Calculated properties

Compound & Symmetry & lab value & Theory & Result \\
\hline
HgCrPuO$_6$ & P2$_1$/c & - & DFT (r2SCAN) & distance to the convex hull 149 meV atom⁻¹; cohesive energy E$_c$ 4.62 eV atom⁻¹; crystal density 7.74 g/cm3; formation energy per atom including spin-orbit coupling -1.953 eV atom⁻¹ \\
α-NaVO$_3$ & - & density = 2.91 g/cm³ (α, monoclinic, single crystal, directly measured) & DFT (r2SCAN) & distance to the convex hull 0.0 meV atom⁻¹; cohesive energy E$_c$ 5.36 eV atom⁻¹; crystal density 2.92 g/cm3 \\
Ra3Bi2O6 & I4/mmm & - & DFT (r2SCAN) & distance to the convex hull 0.0 meV atom⁻¹; cohesive energy E$_c$ 4.47 eV atom⁻¹; crystal density 8.87 g/cm3; formation energy per atom including spin-orbit coupling -2.032 eV atom⁻¹ \\
SrRhAsO$_6$ & P312 & - & DFT (r2SCAN) & distance to the convex hull 89 meV atom⁻¹; cohesive energy E$_c$ 4.64 eV atom⁻¹; crystal density 5.07 g/cm3 \\
Cs$_2$TiPo$_3$O$_{12}$ & R$\bar{3}$m & - & DFT (r2SCAN) & distance to the convex hull 62 meV atom⁻¹; cohesive energy E$_c$ 3.96 eV atom⁻¹; crystal density 6.34 g/cm3; formation energy per atom including spin-orbit coupling -1.249 eV atom⁻¹ \\
C$_8$H$_{19}$ClGaN & P$\bar{1}$ & - & r²SCAN+rVV10 & distance to the convex hull 75 meV atom⁻¹; cohesive energy E$_c$ 4.08 eV atom⁻¹; crystal density 1.50 g/cm3 \\
VOF & Pmn2$_1$ & VOF (rutile, P42/mnm): density = 4.46 g/cm³ (directly observed density) & r²SCAN+U & distance to the convex hull 8 meV atom⁻¹; crystal density 4.33 g/cm3 \\
CuO8W2Y & P2/c & - & DFT (r2SCAN) & distance to the convex hull 16 meV atom⁻¹; cohesive energy E$_c$ 6.35 eV atom⁻¹; crystal density 7.35 g/cm3; formation energy per atom including spin-orbit coupling -2.454 eV atom⁻¹ \\
NiV(PO$_4$)$_2$ & P2$_1$/m & - & r²SCAN+U & distance to the convex hull 45 meV atom⁻¹; crystal density 3.73 g/cm3 \\
C$_4$H$_9$Cl$_3$Sn & P2$_1$/m & - & r²SCAN+rVV10 & distance to the convex hull 38 meV atom⁻¹; cohesive energy E$_c$ 3.90 eV atom⁻¹; crystal density 2.16 g/cm3; formation energy per atom including spin-orbit coupling -0.413 eV atom⁻¹ \\
C$_{18}$H$_{16}$AuCl$_2$N$_2$P & P$\bar{1}$ & - & r²SCAN+rVV10 & distance to the convex hull 232 meV atom⁻¹; cohesive energy E$_c$ 4.94 eV atom⁻¹; crystal density 2.11 g/cm3; formation energy per atom including spin-orbit coupling -0.048 eV atom⁻¹ \\
ordered Cs$_{0.25}$Rb$_{0.75}$Au & R$\bar{3}$m & - & DFT (r2SCAN) & distance to the convex hull 24 meV atom⁻¹; cohesive energy E$_c$ 2.39 eV atom⁻¹; crystal density 6.86 g/cm3; formation energy per atom including spin-orbit coupling -0.251 eV atom⁻¹ \\
NaGdTiO4 & P4/nmm & - & DFT (r2SCAN) & distance to the convex hull 21 meV atom⁻¹; cohesive energy E$_c$ 6.24 eV atom⁻¹; crystal density 5.53 g/cm3 \\
C$_{26}$H$_{16}$N$_4$O$_4$ & P$\bar{1}$ & - & r²SCAN+rVV10 & distance to the convex hull 211 meV atom⁻¹; cohesive energy E$_c$ 5.51 eV atom⁻¹; crystal density 1.62 g/cm3 \\
SrHfSiO$_5$ & C2/c & - & DFT (r2SCAN) & distance to the convex hull 8 meV atom⁻¹; cohesive energy E$_c$ 6.84 eV atom⁻¹; crystal density 5.81 g/cm3; formation energy per atom including spin-orbit coupling -3.460 eV atom⁻¹ \\
Fe$_3$Cr$_2$Sb(PO$_4$)$_6$ & P1 & - & r²SCAN+U & distance to the convex hull 91 meV atom⁻¹; crystal density 3.59 g/cm3; formation energy per atom including spin-orbit coupling -2.185 eV atom⁻¹ \\
Rb2Ga2Te3 & C2/m & - & r²SCAN+rVV10 & distance to the convex hull 0.0 meV atom⁻¹; cohesive energy E$_c$ 3.02 eV atom⁻¹; crystal density 4.57 g/cm3; formation energy per atom including spin-orbit coupling -0.838 eV atom⁻¹ \\
Tl$_2$RaBr$_8$ & C2/m & - & r²SCAN+rVV10 & distance to the convex hull 57 meV atom⁻¹; cohesive energy E$_c$ 2.70 eV atom⁻¹; crystal density 5.14 g/cm3; formation energy per atom including spin-orbit coupling -1.038 eV atom⁻¹ \\
Hf3Ni3As4 & I-43d & - & DFT (r2SCAN) & distance to the convex hull 0.0 meV atom⁻¹; cohesive energy E$_c$ 5.30 eV atom⁻¹; crystal density 10.62 g/cm3; formation energy per atom including spin-orbit coupling -0.848 eV atom⁻¹ \\
InF$_3$ & Im$\bar{3}$ & InF3 (R-3c): cohesive energy = 4.31 eV per atom (heats of formation); InF3 (hexagonal, R-3c): density = 4.39 g/cm³ (298 K) & DFT (r2SCAN) & distance to the convex hull 7 meV atom⁻¹; cohesive energy E$_c$ 4.06 eV atom⁻¹; crystal density 4.44 g/cm3 \\
LiBaLaS$_3$ & Pnma & - & DFT (r2SCAN) & distance to the convex hull 0.0 meV atom⁻¹; cohesive energy E$_c$ 5.01 eV atom⁻¹; crystal density 4.32 g/cm3 \\
H7Li3Mn & Cm & - & DFT (r2SCAN) & distance to the convex hull 44 meV atom⁻¹; cohesive energy E$_c$ 2.44 eV atom⁻¹; crystal density 1.74 g/cm3 \\
CuGaI$_2$Br$_2$ & P1 & - & r²SCAN+rVV10 & distance to the convex hull 6 meV atom⁻¹; cohesive energy E$_c$ 2.77 eV atom⁻¹; crystal density 4.76 g/cm3; formation energy per atom including spin-orbit coupling -0.588 eV atom⁻¹ \\
CsK2TlBr4 & P2/m & - & r²SCAN+rVV10 & distance to the convex hull 32 meV atom⁻¹; cohesive energy E$_c$ 3.07 eV atom⁻¹; crystal density 4.01 g/cm3; formation energy per atom including spin-orbit coupling -1.688 eV atom⁻¹ \\
Ba$_2$LaAlTe$_5$ & Cmc2$_1$ & - & r²SCAN+rVV10 & distance to the convex hull 14 meV atom⁻¹; cohesive energy E$_c$ 4.40 eV atom⁻¹; crystal density 5.41 g/cm3; formation energy per atom including spin-orbit coupling -1.623 eV atom⁻¹ \\
Li$_6$IrO$_6$ & R$\bar{3}$ & - & DFT (r2SCAN) & distance to the convex hull 0.0 meV atom⁻¹; cohesive energy E$_c$ 4.35 eV atom⁻¹; crystal density 4.55 g/cm3; formation energy per atom including spin-orbit coupling -1.773 eV atom⁻¹ \\
K$_2$SrAsS$_4$ & P1 & - & r²SCAN+rVV10 & distance to the convex hull 73 meV atom⁻¹; cohesive energy E$_c$ 3.67 eV atom⁻¹; crystal density 2.72 g/cm3 \\
LiPuBr$_3$ & P2$_1$/m & - & r²SCAN+U & distance to the convex hull 16 meV atom⁻¹; crystal density 5.01 g/cm3 \\
CaSc$_2$O$_4$ & Cmcm & CaSc2O4 (Pnma): density = 3.89 g/cm³ & DFT (r2SCAN) & distance to the convex hull 16 meV atom⁻¹; cohesive energy E$_c$ 6.75 eV atom⁻¹; crystal density 3.89 g/cm3 \\
RbK2Np3S8 & Cm & - & r²SCAN+rVV10 & distance to the convex hull 119 meV atom⁻¹; cohesive energy E$_c$ 4.62 eV atom⁻¹; crystal density 4.28 g/cm3; formation energy per atom including spin-orbit coupling -1.622 eV atom⁻¹ \\
BiMgF$_6$ & P$\bar{3}$1c & - & DFT (r2SCAN) & distance to the convex hull 74 meV atom⁻¹; cohesive energy E$_c$ 3.92 eV atom⁻¹; crystal density 5.17 g/cm3; formation energy per atom including spin-orbit coupling -2.689 eV atom⁻¹ \\
ordered Sr$_{0.75}$Ca$_{0.25}$O & Cmmm & - & DFT (r2SCAN) & distance to the convex hull 27 meV atom⁻¹; cohesive energy E$_c$ 5.36 eV atom⁻¹; crystal density 4.66 g/cm3 \\